Computed values

rhombohedral AlLiS$_2$ (R3m, no. 160) / r²SCAN / computed minimum direct band gap 3.379 eV
hexagonal AgLa$_3$S$_7$Si (P6$_3$, no. 173), (11-20) surface plane, outermost layer La, subsurface S, La and 2 S, from the bulk band edges / HSE / valence band maximum below the vacuum level 4.78 eV
monoclinic F$_4$InV (C2/c, no. 15) / r2SCAN+U / average on-site plus induced spin moment μ$_s$ per V 2 μ_B
orthorhombic Ba$_2$Pd$_2$Pt (Immm, no. 71) / r²SCAN / elastic shear modulus 20.9 GPa / E 56.6 GPa / Poisson ratio 0.35 / ρ 8.98 g/cm^3 / bulk modulus −V(∂P/∂V) 63.3 GPa / universal anisotropy index (5G_V/G$_R$ + K$_V$/K$_R$ − 6) 1.4